Calculated properties

r2SCAN run on LaAu2O4 [C2/c], T/K = 300 finished: upper cut-off frequency enclosing 50% of the integrated spectral thermal conductivity κ(ω) for 100 nm grains = 62 cm⁻¹, upper cut-off frequency enclosing 90% of the integrated spectral thermal conductivity κ(ω) for 100 nm grains = 127 cm⁻¹
r2SCAN run on La3ScO6 [R-3] finished: NN Sc–O separation = 2.14 Å, NN La–O separation = 2.38 Å
r2SCAN run on Tl2Cu2TeO6 [C2/m] finished: magnitude of the Cu spin magnetic moment with spin-orbit coupling = 0.64 μ_B
PBEsol run on GaAlB2As4 [Cm], on the lattice of GaAlB2P4 finished: lowest ω_opt(Γ) (< 0 if imaginary) = 26.76 cm⁻¹
r2SCANh run on Ag2PdO2 [Immm] finished: calculated direct band gap = 1.96 eV
HSE06 with spin–orbit coupling run on Th2B2C3 [Pnnm] finished: thermopower of the undoped material at 600 K assuming DOS-proportional scattering = -19 μV K⁻¹, thermopower of the undoped material at 900 K assuming DOS-proportional scattering = -25 μV K⁻¹
r2SCAN+U run on Rb2NiNp3O12 [C2/m] finished: atomic volume = 17 Å³ per atom
r2SCAN run on HfZr2NiRh2In3 [Amm2] finished: absorptive part of the interband relative permittivity at 0.5 eV = 23, absorptive part of the interband relative permittivity at 0.75 eV = 22, absorptive part of the interband relative permittivity at 1 eV = 26, absorptive part of the interband relative permittivity at 1.25 eV = 31, absorptive part of the interband relative permittivity at 1.5 eV = 26, absorptive part of the interband relative permittivity at 2 eV = 23
HSE06 run on PbSnTeSe [R3m] (remark: without spin-orbit coupling) finished: calculated VBM–CBM gap = 0.4 eV
r2SCAN+rVV10 run on Ti4Ru2NiAl9 [P4mm], manganese incorporated on the titanium sublattice (site 4 of 4), sublattice concentration 1/8 (remark: doubtful: the cells may be in different spin or electronic states, so their differences needn't come from the stated change) finished: average DOS within approximately ±0.4 eV of the Fermi level = 0.581 states/eV per atom, degree of spin polarisation around EF = 2.40 %, total magnetic moment per cell = 6.072 μ_B
r2SCAN run on LaMo2B6 [Immm] finished: absorptive part of the interband relative permittivity at 0.5 eV = 51, absorptive part of the interband relative permittivity at 0.75 eV = 47, absorptive part of the interband relative permittivity at 1 eV = 41, absorptive part of the interband relative permittivity at 1.25 eV = 34, absorptive part of the interband relative permittivity at 1.5 eV = 26, absorptive part of the interband relative permittivity at 2 eV = 15
r2SCAN with spin–orbit coupling run on Ga4AlSb5 [R3m] (remark: The undoped crystal's own electrons and holes change the coefficient by 10 μV/K or more up to 10¹⁸ per cm³ at 600 K and up to 10¹⁹ at 900 K, and the second set's often at heavier doping and lower temperature too. Those values, of which some even have their sign reversed, hang on the gap, and on giving electrons and holes the same relaxation time. r2SCAN usually makes a gap too narrow. HSE06 gives these bands a gap of 0.76 eV) finished: undoped Seebeck coefficient at 300 K = -502 μV K⁻¹, undoped Seebeck coefficient at 600 K = -269 μV K⁻¹, undoped Seebeck coefficient at 900 K = -213 μV K⁻¹